First-principles data

Formula & Space group & System & Functional & Remark & Result \\
\hline
ZrOTe & P4/nmm & electrons as charge carriers & HSE06 + SOC & - & Seebeck coefficient at 600 K (doping 1e+18 per cm³) -738 μV/K; Seebeck coefficient at 600 K (doping 1e+19 per cm³) -540 μV/K; Seebeck coefficient at 600 K (doping 1e+20 per cm³) -344 μV/K; Seebeck coefficient at 600 K (doping 1e+21 per cm³) -164 μV/K \\
Sr2Bi2O7 & C2/m & on the lattice of Sr2V2O7 & sX-LDA & - & calculated smallest direct gap 2.437 eV \\
LiTlInF$_{6}$ & P312 & - & DFT (r2SCAN) & - & sizes of spin moments (with spin-orbit coupling, Tl) 0.23 μB \\
P-4m2 AlInAs2(001) [zincblende (100)] on F-43m CuI(100), fit 2 & - & - & r2SCAN+rVV10 with dielectric-dependent hybrid r2SCAN band edges & not checked against measurements & valence offset (film less substrate) 0.56 eV; conduction offset (film less substrate) -0.78 eV \\
Ca$_{2}$Mg$_{5}$P$_{3}$N$_{2}$ & I4/mmm & - & DFT (r2SCAN) & - & permittivity at 633 nm (ε1) 4.5; permittivity at 633 nm (ε2) 0.60 \\
V$_{2}$NiGe & P4/mmm & - & DFT (r2SCAN) & - & states at the Fermi level per eV per atom of its element (V 3d) 0.50; states at the Fermi level per eV per atom of its element (Ni 3d) 0.49; states at the Fermi level per eV per atom of its element (Ge 4s) 0.004; states at the Fermi level per eV per atom of its element (Ge 4p) 0.14 \\
UFr$_2$S$_4$ & I4/mmm, tetragonal & - & r2SCAN+rVV10 & - & electrons per atom (filled shells, U 6d) 3.0; electrons per atom (filled shells, U 5f) 2.8; band centre from the valence band top (filled shells, U 5f) -1.32 eV; electrons per atom (filled shells, S 3p) 4.5; band centre from the valence band top (filled shells, S 3p) -1.68 eV \\
Na$_{2}$ZnS$_{2}$ & Ibam & - & DFT (r2SCAN) & - & elastic constant (C11) 52.4 GPa; elastic constant (C12) 34.5 GPa; elastic constant (C13) 23.4 GPa; elastic constant (C22) 62.7 GPa; elastic constant (C23) 22.8 GPa; elastic constant (C33) 49.4 GPa \\